DFT results

[r2SCAN] TiCrAgS4 (P2/m, #10): hole mass along an axis tilted 21° from [10−1] = 0.30 m₀, m_h* (∥ b) = 1.4 m₀, hole mass along an axis tilted 19° from [101] = 1.9 m₀
[r2SCAN + spin-orbit coupling] Sr3LiAs2H (Pnma, #62): spin-splitting energy ΔE (VB) = 0.00 meV, spin-splitting parameter α of the valence band = 0.00 eV Å, spin-splitting energy ΔE (CB) = 0.00 meV, k-linear conduction-band spin-splitting coefficient = 0.00 eV Å
[r2SCAN+U+rVV10] TiLiCs2Cl6 (Immm, #71): shortest Ti–Cl bond length = 2.44 angstrom, shortest Li–Cl bond length = 2.59 angstrom, shortest Cs–Cl bond length = 3.56 angstrom
[r2SCAN] Rh6SrAs4 (P-6m2, #187): spectral reflectance R(λ) at 450 nm = 53 %, spectral reflectance R(λ) at 550 nm = 53 %, spectral reflectance R(λ) at 633 nm = 50 %, spectral reflectance R(λ) at 650 nm = 51 %
[r2SCAN] GaPO4 (C2221), at 300 K: median velocity of the phonons responsible for heat conduction = 2.8 km s⁻¹
[r2SCAN+rVV10] ScTbTl2Te4 (P2/m, #10): hole effective mass perpendicular to the ab plane = 0.14 m₀, effective hole mass parallel to a = 0.27 m₀, m_h* (∥ b) = 0.27 m₀
[HSE06 + spin-orbit coupling] ZnCu2GeTe4 (I-4, #82): electron effective mass m* = 0.27 m₀
[r2SCAN] Cu3CaGe4O12 (Im-3, #204): occupation n_3d per Cu atom = 9.2, occupied Cu 3d band center relative to the valence band maximum = -1.93 eV, occupation n_4s per Ge atom = 0.6, occupied Ge 4s band center relative to the valence band maximum = -8.75 eV, occupation n_4p per Ge atom = 1.0, occupied Ge 4p band center relative to the valence band maximum = -5.84 eV
[r2SCAN] CuCaF6 (C2/m, #12): effective hole mass along a direction tilted 3° from the normal to the a–b plane = 2.5 m₀, m_h* (∥ b) = 3.8 m₀, m_h* (3° from a) = 34 m₀
[r2SCAN] BiRb3Sb2O6 (P-3m1, #164): ΔH_f = -1.59 eV per atom
[r2SCAN shifted to the HSE06 gap] PuNaO3 (Pnma, #62): theoretical offset of the absorption onset above the band gap = 0.22 eV, optical absorption edge at 10 μm⁻¹ (direct transitions only) = 2.63 eV, direct absorption coefficient at 589 nm = 0.36 per μm, ideal solar cell efficiency η (thickness L = 0.5 μm, direct absorption) = 18.0 %
[r2SCAN] GaRhRuMn (F-43m, #216): ΔH_f = -0.50 eV per atom
[LDA] Cr11Mo5 (Pm, #6), (1 0 -1) face, without spin polarization: surface energy γ = 3.30 J/m2
[r2SCAN+rVV10 with HSE06 band edges] tetragonal AlInP2 (112) [zincblende (110)]/tetragonal zinc germanium arsenide (110) heterointerface, fit 2 (remark: not checked against measurements): VBO (AlInP2 relative to ZnGeAs2) = -0.77 eV, CBO (AlInP2 relative to ZnGeAs2) = 0.40 eV
[r2SCAN shifted to the HSE06 gap] NpLiRbO3 (Cmcm, #63): long-wavelength index of refraction = 1.91, ε_∞ = 3.66, real part of the complex refractive index at 589 nm = 2.00, long-wavelength birefringence = 0.326, birefringence value (Δn) at λ = 589 nm = 0.468, Abbe number = 9.1
[PBEsol] Zr2HfC2 (Immm, #71): DOS near E_F (about ±0.2 eV) = 0.433 states/eV per atom, G_Hill = 116.2 GPa, E_VRH = 285.5 GPa, Poisson's ratio ν_H in the Hill approximation = 0.228, longitudinal acoustic velocity (polycrystalline average) = 6.232 km s⁻¹, isotropic aggregate V_S = 3.697 km s⁻¹